monoclinic Mn(H2PO4)2·2H2O (space group #14) was studied in r2SCAN+U+rVV10 and HSE06, where its static dielectric constant equals 5.5. Within DFT-PBEsol, wurtz-stannite Ag2CdSiS4 ((010) plane strained biaxially by -1.2%) (remark: doubtful) is found to have a static dielectric constant of 9.5. Zr2Pt2AlBi (space group I-42d) was studied in DFT-r2SCAN, where its static dielectric constant equals 21.9. KRb3AuICl2 (space group Pm) was studied in DFT-PBEsol, where its static dielectric constant equals 6.0. Within r2SCAN+U, scheelite-type barium molybdate(VI) (space group #88) is found to have a static dielectric constant of 9.5. In experiments on it, the static permittivity is 9.3 (ceramic, microwave frequency). Within r2SCAN and HSE06, Ag2V2O7 (space group C2/m) is found to have a static dielectric constant of 12.3. Lu2V2O7 (space group P1) was studied in r2SCAN+U and HSE06, where its static dielectric constant equals 25.3. tetragonal Ba2FeGe2O7 (space group #113) was studied in r2SCAN+U and HSE06, where its static dielectric constant equals 9.3. cubic sodium silver hafnium sulfide NaAg3HfS4 (space group #215) was studied in DFT-r2SCAN, where its static dielectric constant equals 6.8. Within DFT-r2SCAN, monoclinic silver hexafluorogermanate (Ag2GeF6) (space group #14) is found to have a static dielectric constant of 6.1. Within DFT-PBEsol, Na2MgSnSe4 (space group I-4) (at 2 GPa) is found to have a static dielectric constant of 11.1. Within DFT-PBEsol, Cs2GeCl5I (space group I4mm) (remark: doubtful) is found to have a static dielectric constant of 7.7. tetragonal barium gold oxide BaAu2O4 (space group #88) (+1.2% axial strain in the [001] direction) was studied in DFT-PBEsol, where its static dielectric constant equals 10.9. Within DFT-PBEsol, tetragonal rubidium orthovanadate (Rb3VO4) (space group #121) is found to have a static dielectric constant of 7.2. trigonal Be3Zn3S5Se (space group #156) was studied in DFT-r2SCAN, where its static dielectric constant equals 8.2. tetragonal CuBS2 (space group #122) ((100) plane strained biaxially by +2.25%) was studied in r2SCAN+D3(BJ)-ATM, where its static dielectric constant equals 9.2. trigonal cesium sodium zirconium fluoride CsNaZrF6 (space group #149) was studied in DFT-PBEsol, where its static dielectric constant equals 5.6. hexagonal sodium barium phosphide NaBaP (space group #189) was studied in r2SCAN and r2SCAN+rVV10, where its static dielectric constant equals 17.5. La4N2S3 (space group Pnnm) was studied in DFT-r2SCAN, where its static dielectric constant equals 19.3. Within DFT-r2SCAN, Mg2Si2PSbAs2 (space group C2) (+3% biaxial strain in the (001) plane) (remark: doubtful) is found to have a static dielectric constant of 11.7. Within r2SCAN and r2SCAN+rVV10, monoclinic Ba3SbP (space group #14) is found to have a static dielectric constant of 19.2. cubic strontium tin titanium oxide Sr2SnTiO6 (space group #225) was studied in DFT-PBEsol, where its static dielectric constant equals 49.4. Within DFT-PBEsol, tetragonal KMg4SbBi2 (space group #123) (remark: doubtful) is found to have a static dielectric constant of 19.8. C3H5CdNO2S (space group P212121) was studied in r2SCAN and r2SCAN+rVV10, where its static dielectric constant equals 7.9.